First-principles data

TlInF₂ (P4mm) was studied in r²SCAN+rVV10, where its layer exfoliation energy equals 32.3 meV/Å^2, its layer exfoliation energy (ΔE_exf) equals 127 meV per atom, its exfoliation energy E_exf with the layer frozen at its bulk geometry equals 55.6 meV/Å^2 and its vacuum level difference between the two sides of the monolayer equals 1.42 eV.
Within r²SCAN+rVV10, Ca₃Cu₂O₄Br₂ (I4/mmm) is found to have a layer exfoliation energy of 18.4 meV/Å^2, a layer exfoliation energy (ΔE_exf) of 25 meV per atom, a monolayer ionization energy of 6.00 eV and an electron affinity of the monolayer of 5.50 eV.
MnNbCl6 (P-31c) was studied in r²SCAN+U+rVV10, where its layer exfoliation energy equals 11.7 meV/Å^2.
Within r²SCAN+rVV10, Ag2PtBr8 (C2/m) is found to have a layer exfoliation energy of 10.5 meV/Å^2, a layer exfoliation energy (ΔE_exf) of 65 meV per atom and an exfoliation energy for a more favorable stacking order of 10.7 meV/Å^2.
Within r²SCAN+rVV10, TiTaTe₄ (C2/m) is found to have a layer exfoliation energy of 22.8 meV/Å^2, a layer exfoliation energy (ΔE_exf) of 92 meV per atom, a monolayer density of states at the Fermi level of 0.51 per eV per atom, a work function of the layer of 4.65 eV and a vertical distance between the top and bottom atoms of a layer of 3.52 Å.
Within r²SCAN+rVV10, InCrTe₃ (P2₁/m) is found to have a layer exfoliation energy of 19.1 meV/Å^2, a layer exfoliation energy (ΔE_exf) of 57 meV per atom and a monolayer ionization energy of 5.30 eV.
ZrSe₃ (P2₁/m) was studied in r²SCAN+rVV10, where its layer exfoliation energy equals 20.3 meV/Å^2, its layer exfoliation energy (ΔE_exf) equals 52 meV per atom, its monolayer ionization energy equals 5.65 eV and its electron affinity of the monolayer equals 4.79 eV.
LaHI₂ (R3m) was studied in r²SCAN+rVV10, where its layer exfoliation energy equals 13.6 meV/Å^2, its layer exfoliation energy (ΔE_exf) equals 52 meV per atom and its monolayer ionization energy equals 6.78 eV.
Within r²SCAN+D4, hexagonal GeSb2Te4 (R-3m) is found to have a layer exfoliation energy of 16.4 meV/Å^2 and an exfoliation energy without dispersion correction of 5.27 meV/Å^2.
Within optB86b-vdW, Sn₅Se₆ (R-3m) is found to have a layer exfoliation energy of 26.8 meV/Å^2.
NbTcS₄ (Pm) was studied in r²SCAN+rVV10, where its layer exfoliation energy equals 22.9 meV/Å^2, its layer exfoliation energy (ΔE_exf) equals 68 meV per atom, its monolayer ionization energy equals 6.02 eV and its electron affinity of the monolayer equals 5.11 eV.
Within r²SCAN+rVV10, ZrP₂O₆F₂ (P-3m1) is found to have a layer exfoliation energy of 17.2 meV/Å^2, a layer exfoliation energy (ΔE_exf) of 40 meV per atom, a monolayer ionization energy of 8.29 eV, an electron affinity of the monolayer of 3.40 eV and a vertical distance between the top and bottom atoms of a layer of 6.28 Å.
Sc₂S₃ (P-3m1) was studied in r²SCAN+rVV10, where its layer exfoliation energy equals 15.6 meV/Å^2, its layer exfoliation energy (ΔE_exf) equals 37 meV per atom, its exfoliation energy for a more favorable stacking order equals 17.0 meV/Å^2 and its monolayer ionization energy equals 7.39 eV.
Pb₂As₃O₆Cl (Pnma) was studied in r²SCAN+rVV10, where its layer exfoliation energy equals 27.6 meV/Å^2, its layer exfoliation energy (ΔE_exf) equals 50 meV per atom and its monolayer ionization energy equals 6.47 eV.
Within r²SCAN+rVV10, UO₂(OH)₂ (Cmce) is found to have a layer exfoliation energy of 48.9 meV/Å^2, a layer exfoliation energy (ΔE_exf) of 100 meV per atom, a monolayer ionization energy of 7.13 eV and an electron affinity of the monolayer of 4.80 eV.
Within r²SCAN+rVV10, Ti₂PTe₂ (R-3m) is found to have a layer exfoliation energy of 23.0 meV/Å^2, a layer exfoliation energy (ΔE_exf) of 53 meV per atom, a monolayer density of states at the Fermi level of 0.39 per eV per atom, a work function of the layer of 5.07 eV and a vertical distance between the top and bottom atoms of a layer of 6.27 Å.
GaAl₂Te₃ (C2/m) was studied in r²SCAN+rVV10, where its layer exfoliation energy equals 13.8 meV/Å^2, its layer exfoliation energy (ΔE_exf) equals 56 meV per atom, its monolayer ionization energy equals 5.19 eV and its electron affinity of the monolayer equals 3.21 eV.
PtP₂O₆F₂ (P-3) was studied in r²SCAN+rVV10, where its layer exfoliation energy equals 13.9 meV/Å^2, its layer exfoliation energy (ΔE_exf) equals 25 meV per atom and its monolayer ionization energy equals 8.01 eV.
Cs₁₂O₃Te₂ (R-3m) was studied in r²SCAN+rVV10, where its layer exfoliation energy equals 11.4 meV/Å^2.
Within r²SCAN+rVV10, LaMnC (P4/nmm) is found to have a layer exfoliation energy of 82.9 meV/Å^2.
PdTe₄ (Pmna) was studied in r²SCAN+rVV10, where its layer exfoliation energy equals 28.0 meV/Å^2.
C₁₂H₈CoN₂O₆ (C2/c) was studied in r²SCAN+rVV10, where its layer exfoliation energy equals 25.7 meV/Å^2, its layer exfoliation energy (ΔE_exf) equals 47 meV per atom, its monolayer ionization energy equals 4.20 eV and its electron affinity of the monolayer equals 3.50 eV.
Within r²SCAN+rVV10, Co₂Nb₄Te₁₃ (C2/m) is found to have a layer exfoliation energy of 21.8 meV/Å^2 and an exfoliation energy without dispersion correction of 5.04 meV/Å^2.